Compound; Space group; Method; S_vib at 50 K [J/(mol K)]; S_vib at 100 K [J/(mol K)]; S_vib at 200 K [J/(mol K)]; S_vib at 298 K [J/(mol K)]; S_vib at 600 K [J/(mol K)]; S_vib at 1000 K [J/(mol K)]
orthorhombic Cu2CdSiTe2S2; Fmm2, #42; r2SCAN; 46.4; 114.4; 218.4; 289.6; 423.2; 524.0
trigonal lithium manganese vanadium fluoride LiMnVF6; P321, #150; r²SCAN+U; 9.9; 45.9; 129.6; 198.9; 341.1; 451.8
MgNiPdF6; P42nm; r²SCAN+U; 11.7; 49.5; 134.1; 203.4; 346.5; 458.1
orthorhombic HoAsSe; Pnma, #62; r2SCAN; 11.7; 40.2; 83.7; 111.9; 163.2; 201.3
trigonal ZnPdTeO6; P-31c, #163; r2SCAN; 9.0; 36.0; 98.1; 155.7; 287.1; 395.1
CaSb2Te4; R-3m; r²SCAN+rVV10; 58.1; 142.8; 252.0; 319.2; 439.6; 528.5
orthorhombic yttrium copper sulfide YCuS2; Pnma, #62; r2SCAN; 15.2; 45.2; 96.0; 131.2; 198.4; 248.4
orthorhombic C6H8BKN4; Cmc21, #36; r²SCAN+rVV10; 30; 78; 156; 218; 394; 576